First-principles data

Crystal  Symmetry  Case  Theory  Remark  Result
ZrMn4Al8  I4/mmm  (001) surface  DFT-r2SCAN  -  surface energy per unit area 1.8 J m⁻²
gallium(010)/aluminum fluoride (01−12) interface  -  -  r2SCAN+rVV10  this method failed a lab check: a work of adhesion's change between two substrates  work of separation 0.430 J m⁻²; interfacial work of adhesion (bounded above by 2γ of the metal) 0.433 J m⁻²; Young contact angle θ_Y 132 deg
HfZnO3 on top of silicon  -  -  r2SCAN with hybrid band edges  a learned potential made the glass; this method failed its lab check  conduction band offset (HfZnO3 minus Si) 0.668 eV; valence band offset (barrier for holes from Si into HfZnO3) 3.225 eV
B3Ti7  P63mc  -  DFT-r2SCAN  -  ρ_calc 4.56 g/cc; energy relative to the most stable decomposition products 106 meV per atom; cohesion energy 5.57 eV/atom; electronic DOS g(E_F) 0.45 per eV per atom